Within PBEsol+DMFT at 600 K, CrIrO6 (R-3) (double counting: following, bands: pbesol, kelvin: 600) is found to have a share of the density of states projected onto magnetic ions at the poorer gap edge in dynamical mean-field theory (0 if there is no gap or a wide band sets it) of 0.00 %.
Within PBEsol+DMFT at 600 K with a fixed double counting, Lu₃Ni₆Si₂ (Im3̄m) is found to have a share of the density of states projected onto magnetic ions at the poorer gap edge in dynamical mean-field theory (0 if there is no gap or a wide band sets it) of 0.00 %.
Within r2SCAN+DMFT at 600 K with a fixed double counting, IrMnTi₂ (Fm3̄m) (double counting: fixed, bands: r2scan, kelvin: 600) is found to have a share of the density of states projected onto magnetic ions at the poorer gap edge in dynamical mean-field theory (0 if there is no gap or a wide band sets it) of 0.00 %.
CrV₅ (Cmmm) (u: 2.3, j: 0.9, double counting: fixed, bands: pbesol, kelvin: 600) was studied in PBEsol+DMFT at 600 K with U = 2.3 eV, J = 0.9 eV and a fixed double counting, where its share of the density of states projected onto magnetic ions at the poorer gap edge in dynamical mean-field theory (0 if there is no gap or a wide band sets it) equals 0.00 %.